First-principles data

Calculations on MgCN2 (magnesium cyanamide) [No. 166] with HSE yield a computed direct gap Eg,dir of 5.931 eV.
With r2SCAN+rVV10, we obtain for ordered SrSe0.75S0.25 [No. 13] a rigidity modulus of 32.1 GPa, an elastic modulus (E) of 78.8 GPa, a Poisson's ratio ν of 0.23, a density of 4.35 g/cc, a modulus of hydrostatic compression of 48.5 GPa and a universal elastic anisotropy index of 0.65.
Calculations on Ba3Cu4La [No. 123] with r²SCAN yield a density of 5.794 g/cc, a mean NN distance of 3.153 Å, a length of lattice vector a of 3.862 Å, a lattice parameter c of 15.47 Å and an avg. 1NN shell distance (Cu site) of 3.216 Å.
With r²SCAN, we obtain for LaTi2Rh2 [I4/mmm] a rigidity modulus of 26 GPa and an elastic modulus (E) of 74 GPa.
With r²SCAN, we obtain for ErFS [No. 129] an average Er Bader charge of 2.12 e, an average S Bader charge of -1.28 e and an average F Bader charge of -0.84 e.
Calculations on n-type carriers in InF3 (indium fluoride) [No. 167] with r2SCAN + spin-orbit coupling yield a S at carrier concentration 1e+18 cm⁻³ and T = 900 K of -548 μV/K, a S at carrier concentration 1e+19 cm⁻³ and T = 900 K of -351 μV/K and a S at carrier concentration 1e+20 cm⁻³ and T = 900 K of -167 μV/K.
With r²SCAN, we obtain for the (211) face of Ag3PO4 (silver phosphate) [No. 218] (O-terminated, with Ag beneath, from the bulk band edges) an E_vac − E_VBM of 6.47 eV.
With r2SCAN+rVV10 with HSE06 band edges, we obtain for a δ-NbN(100) contact on GaP(110) (remark: this method failed a lab check: a barrier's change between two metals on one substrate) an n-type Schottky barrier height of 1.42 eV and a p-type Schottky barrier height of 0.791 eV.